DFT results

* RbPbCl3 (rubidium lead chloride) in P6_3/mmc, hexagonal: r2SCAN+rVV10 conventional cell volume 372.0 Å³, number of atoms in the cell 10
* Cu2SiO3 in P2_1, monoclinic: r2SCAN volume of the unit cell 844.8 Å³, number of atoms in the cell 60, volume per atom 14.08 Å³